First-principles data

* RbK2NaI4 (space group P2/m): r2SCAN+rVV10 field gradient Vzz (Rb) -1.12 ×10²¹ V/m², field gradient's asymmetry (Rb) 0.33, quadrupole coupling size (Rb) 3.62 MHz, highest NQR line (Rb) 1.84 MHz, field gradient Vzz (Na) 0.089 ×10²¹ V/m², field gradient's asymmetry (Na) 0.22